DFT results

r2SCAN predicts that LaY3 (R-3m) has a cell volume per atom of 35 Å³ per atom.
HSE06 predicts that SrCaU₂O₈ (R-3m, no. 166) has a calculated band gap of 3.7 eV.